First-principles data

- In$_2$HfSe$_3$ (space group P2$_1$/m, No. 11): HISS+SOC calculated bandgap 0.67 eV
- OsGa$_3$ (space group P4$_2$/mnm, No. 136), temperature: 300 K: DFT (r2SCAN) phonon thermal conductivity in the a direction inside one 100 nm grain 4.0 W/(m·K), single-grain lattice thermal conductivity κ$_l$ (b axis, 100 nm grain) 4.0 W/(m·K), intragrain lattice thermal conductivity along c for a grain size of 100 nm 3.3 W/(m·K)
- FeAl$_3$(001) (space group P4$_2$/mnm, No. 136), terminated by Al over FeAl, from the bulk band edges: DFT (r2SCAN) surface electron affinity χ 3.47 eV
- ZrMn$_6$Al$_6$ (space group Imm2, No. 44): DFT (r2SCAN) (remark: metallic, and in good metals electrons carry most of the heat) B/G 1.18, longitudinal sound velocity 6.51 km/s, transverse sound velocity 4.11 km/s, average sound speed v$_{avg}$ 4.52 km/s, θ$_{Debye}$ 547 K, minimal lattice thermal conductivity (k$_{min}$) 1.4 W/(m·K)
- Ca8Al2Si (space group Immm): DFT (r2SCAN) formation energy -0.19 eV atom⁻¹
- GaSc$_2$Au (space group Fm$\bar{3}$m, No. 225): PET-OMAD-S (machine-learned potential) formation energy -0.73 eV atom⁻¹
- Hg$_2$Cd$_2$S$_3$Te (space group R3m, No. 160): DFT (PBEsol) (remark: without LO-TO splitting) maximum zone-center phonon frequency (no LO-TO splitting) 283 cm⁻¹
- Ba$_4$FeTi$_2$O$_{10}$ (space group Cmce, No. 64), temperature: 300 K: r2SCAN+U 50% thermal conductivity accumulation frequency at 100 nm grain size 68 cm⁻¹, 90% thermal conductivity accumulation frequency at 100 nm grain size 365 cm⁻¹